Calculated properties

Fe5 Mn1 (space group Amm2) was studied in r2SCAN meta-GGA, where its total magnetization per formula unit equals 17.73 μB.
Al7 Co2 Ga3 Zr2 (space group I4mm) was studied in r2SCAN meta-GGA, where its total magnetization per formula unit equals 0.00 μB.
Within r2SCAN meta-GGA, Mo1 Ti3 (space group R-3m) is found to have a total magnetization per formula unit of 2.8 μB.
O8 Os3 Re1 (space group Immm) was studied in r2SCAN meta-GGA, where its total magnetization per formula unit equals 0.98 μB.
Within r2SCAN+rVV10, Mg3 S1 Se2 (space group Cc) is found to have a total magnetization per formula unit of 0.00 μB.
Cd1 Ge1 Mn1 O4 (space group Pnma) was studied in r2SCAN+U+rVV10, where its total magnetization per formula unit equals 0.00 μB.
Ir1 Mn2 Rh2 (space group I4/mmm) was studied in DFT (PBE), where its total magnetization per formula unit equals 0.00 μB.
Cu2 K1 Se4 Ta1 (space group Ama2) was studied in r2SCAN+rVV10, where its total magnetization per formula unit equals 0.00 μB.
C2 K2 Pt1 (space group P-3m1) was studied in DFT (PBE), where its total magnetization per formula unit equals 0.00 μB.
Within r2SCAN meta-GGA, N1 Nb2 P1 (space group P63/mmc) is found to have a total magnetization per formula unit of 0.00 μB.
Within HSE06+D3, As4 Cs1 F1 O6 (space group C2) is found to have a total magnetization per formula unit of 0.00 μB.
Co3 V5 Y1 (space group Pmm2) was studied in r2SCAN meta-GGA, where its total magnetization per formula unit equals 0.79 μB.